DFT results

1. Cu2Cr3HfSe8 [No. 166]: r2SCAN meta-GGA copper phonon band centre 138 1/cm, chromium phonon band centre 208 1/cm, hafnium phonon band centre 98 1/cm, selenium phonon band centre 159 1/cm
2. Mn5Ge [R32]: r2SCAN meta-GGA (remark: not the ground state) calculated energy band gap 0.00 eV
3. Bi3AlO6 [No. 36], free holes: HSE06 with spin–orbit coupling Seebeck coefficient at 300 K and a carrier concentration of 1e+18 cm⁻³ 667 μV K⁻¹, Seebeck coefficient at 300 K and a carrier concentration of 1e+19 cm⁻³ 470 μV K⁻¹, Seebeck coefficient at 300 K and a carrier concentration of 1e+20 cm⁻³ 282 μV K⁻¹, Seebeck coefficient at 300 K and a carrier concentration of 1e+21 cm⁻³ 133 μV K⁻¹
4. Sc2Ru2Ga [P4/mbm]: r2SCAN meta-GGA average net Bader charge per Sc atom 1.53 e, average net Bader charge per Ru atom -1.42 e, average net Bader charge per Ga atom -0.22 e
5. half-Heusler HfCoSb [F-43m], O on Sb's site: r2SCAN with HSE06 band edges (remark: further charges may be stable) no. of unpaired e⁻ (charge 0) 1, no. of unpaired e⁻ (charge -1) 0.00, no. of unpaired e⁻ (charge -2) 1, no. of unpaired e⁻ (charge -3) 0.00
6. Co2FeF8 [Fmm2]: r2SCAN+U shifted to the HSE06 gap long-wavelength limit of the optical refractive index n∞ 1.72, ε∞ 2.97, 589 nm refractive index 1.81, long-wavelength birefringence 0.076, refractive-index anisotropy at 589 nm 0.122, direct optical absorption onset E_onset at 1 μm⁻¹ 2.06 eV
7. CaMgTe2 [Pnma]: r2SCAN+rVV10 formation energy from the elements -1.44 eV/atom
8. Pr2TeSe2 [No. 62]: r2SCAN meta-GGA crystal density 6.41 g/cm3, formation energy with respect to competing phases -1 meV/atom
9. NbMnRuIr [No. 216]: r2SCAN meta-GGA min. optical phonon freq. at Γ (imag. as negative) 179.9 1/cm
10. BiInGa2S6 [No. 15]: r2SCAN meta-GGA n(Bi 6s) per atom summed over filled states 2.0, Bi 6s-band center vs. VBM (occupied states) -9.79 eV, n(Bi 6p) per atom summed over filled states 2.1, n(In 5s) per atom summed over filled states 0.9, In 5s-band center vs. VBM (occupied states) -6.35 eV, n(In 5p) per atom summed over filled states 1.5
11. Be2TeS [No. 122], Li-on-Be substitution, optimal growth conditions for forming the defect: r2SCAN with HSE06 band edges (remark: further charges may be stable) formation energy with the Fermi level at midgap 0.45 eV
12. I4/mcm CuAl2(211) on Cmcm InPO4(112): r2SCAN+rVV10 with HSE06 band edges (remark: this method failed a lab check: a barrier's change between two metals on one substrate) Schottky barrier Φn 0.81 eV, Schottky barrier Φp 3.72 eV
13. Sc2PdSi3 [No. 8]: r2SCAN meta-GGA average Bader volume of Sc 11.0 Å^3, average Bader volume of Pd 20.6 Å^3, average Bader volume of Si 18.3 Å^3
14. Ti2Pt2NiCuAl2 [No. 115], at 5 gigapascals: r2SCAN meta-GGA min. optical phonon freq. at Γ (imag. as negative) 35.76 1/cm
15. ReOCl4 [No. 14]: r2SCAN+rVV10 net magnetization 0.00 Bohr magnetons per atom
16. KSnFI2 [P21/m], +3% biaxial strain in the (001) plane, other dimensions held: SevenNet-l3i5+D3(BJ) (machine-learned potential) (remark: doubtful: it relaxed to a cell whose proportions differ from the given one's by over 8%) min. optical phonon freq. at Γ (imag. as negative) 30.59 1/cm